* NiTeSe [P3m1]: PBE cell volume V (3 atoms) 62.16 Å³
* TaNbCl8 [C2]: r²SCAN+rVV10 cell volume V (20 atoms) 485.4 Å³, volume per atom 24.27 Å³
* trigonal MgCd2Zn3Se6 [P3m1]: PBEsol cell volume V 297.9 Å³, number of formula units Z 1, volume per atom 24.83 Å³
* orthorhombic Sc3Mg2Pd3 [Immm]: r²SCAN cell volume V 303.2 Å³, number of atoms in the cell 16
* cubic Ba2UCrO6 [Fm-3m]: MACE-MPA-0 (machine-learned potential) cell volume V 591.9 Å³, number of formula units Z 4
* monoclinic YIn3Te6 [P2_1/m]: r²SCAN+rVV10 cell volume V (20 atoms) 619.6 Å³
* trigonal MgGa2Se4 [P-3m1]: r²SCAN+rVV10 cell volume V 168.1 Å³, number of atoms in the cell 7
* monoclinic MnS2 [P2_1/c]: PBE cell volume V 164.2 Å³, number of formula units Z 4